Simulation summary

Zn5CdSiO8 in Immm / r²SCAN / cell volume V (30 atoms) 317.7 Å³
C2Si3 in R3m / r²SCAN / cell volume V (hexagonal axes) 353.0 Å³ / number of formula units Z 6